With r2SCAN+rVV10 shifted to the HSE06 gap, we obtain for potassium molybdenum phosphide (K6MoP4) (space group P63mc, No. 186) a refractive index at long wavelengths of 2.50, an electronic permittivity of 6.27, a refractive index at 589 nm of 3.38, a birefringence at long wavelengths of 0.044, a birefringence at 589 nm of 0.520 and an onset of direct absorption at 1 per μm of 1.64 eV. Calculations on the La-Pd-Au-Zn compound La2PdAuZn4 (space group Amm2, No. 38) with r2SCAN yield a nearest neighbours (Zn–Zn) of 2.58 Å, a nearest neighbours (Pd–Zn) of 2.73 Å, a nearest neighbours (Au–Zn) of 2.76 Å, a nearest neighbours (La–Pd) of 2.87 Å and a nearest neighbours (La–Au) of 2.95 Å. Calculations on zirconium tantalum carbide (ZrTa2C3) (space group I4/mmm, No. 139) with LDA yield a density of states within about 0.2 eV of the Fermi level of 0.308 states/eV per atom. With GFN1-xTB (tight binding), we obtain for Al2AsIn2P3 (space group R3m, No. 160) a lowest optical phonon at the zone centre (negative if imaginary) of 22.38 cm⁻¹. Calculations on sodium palladium chloride (NaPdCl4) (space group P21/c, No. 14) with r2SCAN+rVV10 yield an energy above hull of 39 meV/atom, a cohesive energy of 2.94 eV/atom and a density of 3.28 g/cm³. Calculations on the La-Pd-Au compound La3Pd2Au4 (space group C2/m, No. 12) with r2SCAN yield a mean Bader charge (La) of 1.64 e, a mean Bader charge (Pd) of -0.76 e and a mean Bader charge (Au) of -0.85 e. Calculations on HoIr3B2 (space group P6/mmm) with r2SCAN yield a field gradient's asymmetry (B) of 0.00. Calculations on a self-trapped hole polaron in cristobalite-type boron arsenate with r2SCAN yield a trapping energy of 0.91 eV, a level above valence band of 2.34 eV and a distortion energy of 1.43 eV. Calculations on Ag4Zn7In4SbTe16 (space group I-4) with HSEsol yield a density of 5.83 g/cm³ and an energy above competing phases of 79 meV/atom. With r2SCAN, we obtain for the Mg-Al compound Mg8Al (space group I4/mmm, No. 139) a shear modulus of 25.2 GPa, a Young's modulus of 63.2 GPa, a Poisson ratio of 0.25, a density of 1.87 g/cm³, a hydrostatic bulk modulus of 42.7 GPa and a universal anisotropy index of 0.22. With r2SCAN, we obtain for HgO6RhTe (space group C2/c, No. 15) a Curie temperature of 41 K, a mean field temperature of 63 K, a Curie Weiss temperature of 63 K, a magnon bandwidth of 62 meV, a spin wave stiffness of 83 meV Å² and an exchange stiffness of 0.29 pJ/m. With r2SCAN+rVV10, we obtain for Cu6TiNbTe8 (space group P-4m2) an interband ε2 (0.5 eV) of 2.6, an interband ε2 (0.75 eV) of 0.91, an interband ε2 (1 eV) of 0.93, an interband ε2 (1.25 eV) of 1.6, an interband ε2 (1.5 eV) of 1.4 and an interband ε2 (2 eV) of 9.4. With r2SCAN+rVV10, we obtain for Sr2GaSnBi (space group Pmmn) an energy of formation of -0.7 eV per atom. With r2SCAN+rVV10 with HSE06 band edges, we obtain for O vacancy in PdSeO3 (space group C2/m) (site 8j at 0.22 0.31 0.71, in equilibrium with the phases into which the crystal would decompose) (remark: further charges may be stable) a formation energy with Fermi level at valence band top (charge +1) of 1.23 eV and a formation energy with Fermi level at valence band top (charge 0) of 0.74 eV. Calculations on Sc2GeTe4 (space group R-3m) with HSE06 with spin-orbit coupling yield a band gap by HSE06 with spin-orbit coupling of 1.03 eV, an inversion energy by HSE06 (negative if inverted) of 1.22 eV and a topological band gap by HSE06 of 0.00 eV. With LDA, we obtain for a sheet of HgB2C8N8 (space group P-3m1) (1 layer) a surface ionization energy of 9.6 eV. With r2SCAN+rVV10, we obtain for Re2S2Se4Ta (space group P3m1, No. 156) a density of states within about 0.2 eV of the Fermi level of 0.830 states/eV per atom.